Calculated properties

Q: What does r2SCAN+rVV10 give for C2/m Sb2AsS2(20-1) on Fdd2 Ba3P4(010)?
A: The work per unit area to separate the interface into two free surfaces is 0.655 J/m2, the shortest interatomic distance across the interface is 2.65 angstrom and the interface dipole is 1.25 eV.

Task: estimate the DFT-LDA result for ZnMg5 (Pmma, no. 51) (remark: doubtful: it includes the strain energy of another functional's geometry).
Answer: formation energy from the elements 0.0 eV per atom

Q: What does MACE-MPA-0 (machine-learned potential) give for Co4WTa5 (P4/mmm, no. 123) (lattice parameters set to Ta5WMo4 values)?
A: The elastic constant C44 is 33.32 GPa, the isotropic Poisson ratio (VRH) is 0.383, the speed of sound (longitudinal, polycrystalline) is 3.446 km/s, the speed of sound (shear waves, polycrystal) is 1.500 km/s and the Debye temperature from elastic constants is 196.5 K.

Task: estimate the r2SCAN+rVV10 result for the NbSe3 (10-1) surface (P2_1/m, no. 11) (terminated by Se over 2 Se).
Answer: shift of the outer Se atoms toward the vacuum, relative to the slab midplane 0.03 angstrom

Task: estimate the r²SCAN result for Co2ScB2C (I4/mmm, no. 139).
Answer: magnitude of C_Q(Co) 31.6 MHz, highest pure quadrupole resonance frequency of cobalt 6.77 MHz, principal EFG component V_zz at the B site -1.25 ×10²¹ V/m², EFG asymmetry (B) 0.00, magnitude of C_Q(B) 1.22 MHz and highest pure quadrupole resonance frequency of boron 0.612 MHz

Task: estimate the GGA-PBEsol result for PbHf3O (Cmcm, no. 63) ((010) in-plane biaxial strain of -3%) (remark: doubtful).
Answer: strain energy 10.42 meV/atom

Task: estimate the r²SCAN result for InZn2PdSr (Imm2, no. 44).
Answer: ε_2^inter(3 eV) 4.6 and ε_2^inter(5 eV) 4.1

Q: What does r²SCAN give for AgCu2Y2 (P4/mbm, no. 127)?
A: The plasma frequency is 4.09 eV, the root mean square (RMS) electron velocity on the Fermi surface is 3.97 ×10⁵ m/s, the resistivity–mean free path product (ρλ) is 13.6 ×10⁻¹⁶ Ω m², the ω_p,min is 4.01 eV, the max. plasma freq. is 4.24 eV and the resistivity × MFP along the best axis is 11.3 ×10⁻¹⁶ Ω m².

Q: What does r2SCAN+rVV10 give for Y3ZnTe2 (Immm)?
A: The computed band gap including spin-orbit coupling is 0.00 eV.

Task: estimate the r²SCAN result for a neutral Ni antisite on the Ti site in NiTiMg (P4/nmm, no. 129) (24-site supercell).
Answer: density of states within about 0.4 eV of the Fermi energy 0.773 states/eV per atom

Q: What does r2SCAN+U give for KTlMnF6 (P-31c)?
A: The formation energy relative to the convex hull is 103 meV/atom, the ρ is 4.33 g/cm^3 and the heat of formation with spin-orbit effects included is -2.551 eV per atom.

Q: What does WC give for ordered Zn0.5Cd0.5SnSb2 (I-4, no. 82)?
A: The shear modulus (VRH average) is 19.44 GPa, the Young's modulus E in the Hill approximation is 50.86 GPa, the highest Gamma-point phonon wavenumber of the calculated cell is 190.9 cm^-1, the alloy formation enthalpy from the I-42d parent compounds ZnSnSb2 and CdSnSb2 is 2.270 meV/atom, the isotropic Poisson ratio (VRH) is 0.308 and the speed of sound (longitudinal, polycrystalline) is 3.533 km/s.

Q: What does the study of a defect (r2SCAN+rVV10, against HSE06's band edges) give for Ni on Cu's site in CsCuAl2Te4 (Ima2)?
A: The E_f(defect) at E_F = (E_V + E_C)/2 for the most favorable chemical potentials is 0.58 eV.

Task: estimate the r2SCAN+rVV10 result for CrSe2 (P-3m1).
Answer: principal EFG component V_zz at the Cr site -1.03 ×10²¹ V/m², EFG asymmetry (Cr) 0.00, magnitude of C_Q(Cr) 3.74 MHz, highest pure quadrupole resonance frequency of chromium 1.87 MHz, principal EFG component V_zz at the Se site -3.29 ×10²¹ V/m² and EFG asymmetry (Se) 0.00

Q: What does r²SCAN give for In5AuSr (P4/mmm, no. 123)?
A: The DOS(E_F) is 0.42 per eV per atom.

Task: estimate the r²SCAN result for Pd4HfCa3 (P4/mmm, no. 123).
Answer: CIE 1976 lightness 82, CIELAB a* 5, CIELAB yellow-blue coordinate b* 16 and CIE 1976 a,b chroma 17

Q: What does r²SCAN give for SrO (P6_3/mmc, no. 194)?
A: The dE_g/dP is 1.5 meV/GPa, the computed band gap volume deformation potential is -0.14 eV, the computed direct band gap deformation potential ∂E_g,dir/∂ln V is 0.27 eV and the bulk modulus under hydrostatic loading is 92.1 GPa.
In experiments on SrO (halite, Fm-3m), the bulk modulus is 91 GPa (298 K, isothermal).

Q: What does r²SCAN give for GaMnB (Cmmm, no. 65)?
A: The shear modulus is 92 GPa and the tensile modulus is 222 GPa.

Task: estimate the r2SCAN+U+rVV10 result for MoI3 (P6_3/mcm, no. 193).
Answer: separation of the two highest valence bands in the VBM spin channel 0.00 eV

Q: What does r²SCAN give for SnTiHfC (P-6m2, no. 187)?
A: The partial DOS of Hf 5d states at E_F per eV and Hf atom is 0.49, the partial DOS of Ti 3d states at E_F per eV and Ti atom is 0.78, the partial DOS of Sn 5s states at E_F per eV and Sn atom is 0.022, the partial DOS of Sn 5p states at E_F per eV and Sn atom is 0.21 and the partial DOS of C 2p states at E_F per eV and C atom is 0.057.

Q: What does r²SCAN give for InTiHf2C (P4/mmm, no. 123)?
A: The ε_2^inter(0.5 eV) is 26, the ε_2^inter(0.75 eV) is 23, the ε_2^inter(1 eV) is 19, the ε_2^inter(1.25 eV) is 16, the ε_2^inter(1.5 eV) is 13 and the ε_2^inter(2 eV) is 12.

Q: What does r2SCAN+rVV10 give for SnNpLi2Br8 (P-1, no. 2)?
A: The minimum lithium–bromine bond distance d_min is 2.49 angstrom, the minimum neptunium–bromine bond distance d_min is 2.73 angstrom and the minimum tin–bromine bond distance d_min is 2.91 angstrom.

Task: estimate the r²SCAN result for Ga2In2Ba (I4/mmm, no. 139).
Answer: formation energy from the elements -0.5 eV per atom

Q: What does rVV10 give for MoSSe (P2_1/m, no. 11) (lattice parameters set to ZrSSe values)?
A: The density of states within about 0.2 eV of the Fermi energy is 0.754 states/eV per atom.

Task: estimate the GGA-PBEsol result for Tl5Ti4Sc (P4/mmm, no. 123) (remark: doubtful).
Answer: density of states within about 0.2 eV of the Fermi energy 0.814 states/eV per atom

Task: estimate the r²SCAN result for Sc2Pr2BaO7 (P4_2/mnm, no. 136) (remark: 4f levels left out).
Answer: dE_g/dP 17.9 meV/GPa, computed band gap volume deformation potential -2.60 eV, computed direct band gap deformation potential ∂E_g,dir/∂ln V -2.09 eV and bulk modulus under hydrostatic loading 145 GPa

Q: What does r²SCAN give for Ga4IrNi3La2 (P-4m2, no. 115)?
A: The minimum nickel–gallium bond distance d_min is 2.44 angstrom, the minimum iridium–gallium bond distance d_min is 2.47 angstrom and the minimum lanthanum–gallium bond distance d_min is 3.20 angstrom.

Task: estimate the the study of a defect (r2SCAN+rVV10, against HSE06's band edges) result for an interstitial Zn atom in ordered Bi2Se0.5S2.5 (C2/m, no. 12).
Answer: E_f(defect) at E_F = (E_V + E_C)/2 for the most favorable chemical potentials -1.08 eV and midgap interstitial formation energy E_form relative to the elemental phase -2.27 eV

Task: estimate the r²SCAN result for Hf2TiTaN (P4/mmm).
Answer: average QTAIM atomic volume of Hf 15.7 Å3, average QTAIM atomic volume of Ti 11.7 Å3, average QTAIM atomic volume of Ta 27.7 Å3 and average QTAIM atomic volume of N 11.4 Å3

Q: What does vdW-DF3-opt2 give for Ti2NCl2 MXene?
A: The ρ is 4.00 g/cm^3, the E_hull (compound itself excluded from the hull) is -42 meV/atom and the N(E_F) is 0.32 per eV per atom.

Task: estimate the r²SCAN result for In4Pt13La6 (Im-3m, no. 229).
Answer: ε_2^inter(3 eV) 14 and ε_2^inter(5 eV) 8.9

Q: What does r2SCAN+rVV10 give for amorphous Ta55La18Nb16Hf11 oxide (remark: a learned potential made the glass)?
A: The mass density is 7.17 g/cm^3.